Calculated properties

formula; space group; theory; result
cubic Hg4Se3S; P-43m; RPBE+D3; "unit cell volume 233.2 Å³; number of formula units Z 1"
Tl3PO3S; P63; r2SCAN+rVV10; "conventional cell volume 346.9 Å³; number of atoms in the cell 16; volume per atom 21.68 Å³"
C22H22Cl2S2; P-1; r2SCAN+rVV10; "cell volume V 456.5 Å³; number of atoms in the cell 48; volume per atom 9.510 Å³"
tetragonal titanium silicide Ti3Si2; P4/mbm; PET-MAD-S 1.6 (machine-learned potential); "cell volume 152.3 Å³; number of atoms in the cell 10; volume per atom 15.23 Å³"